{"compound": "RbAgI2O6", "space_group": "Pm", "method": "r2SCAN", "conventional cell volume (10 atoms) [Å³]": 184.5}
{"compound": "orthorhombic Al2S3", "space_group": "Pbcn, no. 60", "method": "SCAN+rVV10", "conventional cell volume (Z = 4) [Å³]": 333.0, "volume per atom [Å³]": 16.65}
{"compound": "triclinic Ag4Sn2Se3STe2", "space_group": "P1, no. 1", "method": "r2SCAN0", "conventional cell volume (12 atoms) [Å³]": 347.7}
{"compound": "trigonal Nb3Co3Cu4", "space_group": "P3m1, no. 156", "method": "PET-OMat-S (machine-learned potential)", "conventional cell volume (Z = 1) [Å³]": 138.6, "volume per atom [Å³]": 13.86}
{"compound": "rhombohedral CdPbTe2", "space_group": "R3m, no. 160", "method": "PW91", "conventional cell volume (hexagonal axes, Z = 3) [Å³]": 506.6}
{"compound": "hexagonal SiC", "space_group": "P-6m2, no. 187", "method": "non-SCC DFTB (tight binding)", "conventional cell volume (Z = 1) [Å³]": 23.25, "volume per atom [Å³]": 11.62}
{"compound": "rhombohedral NaAg2BiBr6", "space_group": "R3, no. 146", "method": "PBEsol", "conventional cell volume (hexagonal axes, Z = 3) [Å³]": 872.4}
{"compound": "Pb2LaNbO6", "space_group": "C2/m", "method": "MACE-MPA-0 (machine-learned potential)", "conventional cell volume [Å³]": 318.3, "number of atoms in the cell": 20, "volume per atom [Å³]": 15.91}